Calculated properties

ZnAg₂GeTe₄ (I4̄2m)
functional: PET-OMat-S (machine-learned potential)
lowest optical phonon at the zone centre (negative if imaginary): 35.29 cm⁻¹

VMoS₃Se (P3m1)
functional: rVV10
lowest optical phonon at the zone centre (negative if imaginary): 28.71 cm⁻¹

27R-SiC, uniaxial [0001] strain of -2%
functional: r²SCAN
lowest optical phonon at the zone centre (negative if imaginary): 104.4 cm⁻¹
mean electronic relative permittivity: 6.576
long-wavelength refractive index (mean over directions): 2.564
birefringence (extraordinary less ordinary index): 0.020
measured: unstrained SiC (hexagonal (synthetic moissanite), P63mc): size of the birefringence 0.043 (single crystal, at 589 nm); unstrained SiC (phase not stated): electronic permittivity 6.7 (table mostly at 300 K), refractive index 2.67 (infrared)

SnZnBa₂ (Fm3̄m)
functional: r²SCAN
lowest optical phonon at the zone centre (negative if imaginary): 55.61 cm⁻¹

ordered Hf₀.₅Ti₀.₅O₂ (I4₁md), uniaxial [001] strain of +1.2%
functional: PET-OMat-S+D3(BJ) (machine-learned potential)
lowest optical phonon at the zone centre (negative if imaginary): 59.68 cm⁻¹

In₃Pd₂Rh (P4/mmm)
functional: PET-MAD-S 1.6 (machine-learned potential)
lowest optical phonon at the zone centre (negative if imaginary): 69.33 cm⁻¹

GaPtSc (P6₃/mmc)
functional: MACE-MPA-0 (machine-learned potential)
lowest optical phonon at the zone centre (negative if imaginary): 30.25 cm⁻¹

AlGaCu (F4̄3m)
functional: SevenNet-0 (machine-learned potential)
lowest optical phonon at the zone centre (negative if imaginary): 179.6 cm⁻¹

Au₅Nb (Cmmm)
functional: MACE-MPA-0 (machine-learned potential)
remark: doubtful: it relaxed to a cell whose proportions differ from the given one's by over 8%
lowest optical phonon at the zone centre (negative if imaginary): 52.61 cm⁻¹

SnTaSe₂ (P6̄m2)
functional: HSE06
lowest optical phonon at the zone centre (negative if imaginary): 32.13 cm⁻¹

ZrAl2Ge (I4/mmm)
functional: PBEsol
lowest optical phonon at the zone centre (negative if imaginary): 90.19 cm⁻¹
resistivity from phonons at 300 K (in the basal plane): 30.38 μΩ cm
resistivity from phonons at 300 K (along c): 18.87 μΩ cm
electron-phonon coupling constant λ: 0.467
electrons' mean free path at 300 K: 5.864 nm

Al₂Mn (P4/mmm), at the lattice parameters of MnGa₂
functional: HSE06
remark: doubtful
lowest optical phonon at the zone centre (negative if imaginary): 146.8 cm⁻¹